Within r2SCANh, pyrochlore TlNbO$_3$ is found to have a cell volume V (80 atoms) of 1205 Å³.
MnVTe2 (P-3m1) was studied in DFT (r2SCAN), where its unit cell volume (Z = 1) equals 94.92 Å³.
Within optPBE-vdW, orthorhombic PdTe$_2$ (Pnnm) is found to have a cell volume of 160.4 Å³ and a number of formula units Z of 2.
Within DFT (PBE), Y2CdSe4 (P3m1) is found to have a volume of the unit cell of 238.5 Å³ and a number of atoms in the cell of 7.
trigonal Nb$_2$W$_2$CN$_3$ (P3m1) was studied in DFT (PBEsol), where its unit cell volume equals 83.05 Å³ and its number of atoms in the cell equals 8.
rhombohedral RbKGe$_2$Cl$_6$ (R3) was studied in r2SCAN+rVV10, where its unit cell volume (hexagonal axes) equals 873.3 Å³ and its number of formula units Z equals 3.
hexagonal In$_2$BP$_3$O$_{12}$ (P6$_3$/m) was studied in rVV10, where its unit-cell volume (36 atoms) equals 462.6 Å³.
CsGeO6Cl (P312) was studied in DFT (r2SCAN), where its unit-cell volume (Z = 1) equals 132.9 Å³.
monoclinic CuMg$_8$Ni$_{15}$O$_{24}$ (Cm) was studied in hybrid DFT (HSE06), where its volume of the unit cell equals 878.4 Å³, its number of formula units Z equals 2 and its volume per atom equals 9.150 Å³.
Within PET-MAD-S 1.6 (machine-learned potential), tetragonal CaAgSi$_3$ (I4mm) is found to have a unit cell volume of 187.5 Å³ and a number of formula units Z of 2.
CaGeO3 perovskite (Pnma) was studied in PBE0, where its unit cell volume (20 atoms) equals 206.4 Å³.
Within DFT (r2SCAN), tetragonal Sr$_2$Sc$_2$Si$_2$O (I4/mmm) is found to have a volume of the conventional unit cell of 313.9 Å³ and a number of formula units Z of 2.
Within DFT (r2SCAN), orthorhombic La$_4$Mg$_5$Sn$_6$ (Cmc2$_1$) is found to have a unit cell volume of 1732 Å³ and a number of atoms in the cell of 60.
tetragonal Sc$_4$NiB$_{14}$ (P4/mnc) was studied in DFT (r2SCAN), where its volume of the unit cell equals 353.8 Å³, its number of atoms in the cell equals 38 and its volume per atom equals 9.310 Å³.
trigonal Sn$_2$Ge$_3$C (P3m1) was studied in DFT (r2SCAN), where its volume of the unit cell equals 134.7 Å³ and its number of formula units Z equals 1.
pyrite IrTe$_2$ was studied in DFT (r2SCAN), where its unit cell volume (Z = 4) equals 274.9 Å³.
Within DFT (r2SCAN), tetragonal MgGa$_2$SnN$_4$ (I-42m) is found to have a unit-cell volume (16 atoms) of 201.4 Å³.
Within DFT (PBEsol), La2PtTe (R-3m) is found to have a conventional cell volume (hexagonal axes) of 357.8 Å³ and a number of atoms in the cell of 12.
Within DFT (r2SCAN), orthorhombic WV$_2$IrO$_8$ (Imm2) (remark: doubtful) is found to have a volume of the unit cell (24 atoms) of 252.9 Å³ and a volume per atom of 10.54 Å³.
Within DFT (r2SCAN), orthorhombic HfPd$_2$Cu (Pmmn) is found to have a cell volume V (Z = 2) of 122.1 Å³.
Within DFT (r2SCAN), monoclinic La$_4$Fe$_6$O$_{15}$ (Cm) is found to have a volume of the conventional unit cell (50 atoms) of 679.0 Å³ and a volume per atom of 13.58 Å³.
Within SevenNet-0 (machine-learned potential), YSn (Cmcm) is found to have a cell volume of 224.6 Å³, a number of atoms in the cell of 8 and a volume per atom of 28.08 Å³.
ThCr2Si2-type BaRu$_2$As$_2$ was studied in DFT (PBE), where its cell volume equals 217.0 Å³ and its number of formula units Z equals 2.
Within DFT (PBEsol), hexagonal Ta$_4$SnC$_2$As (P-6m2) is found to have a unit cell volume (Z = 1) of 117.5 Å³.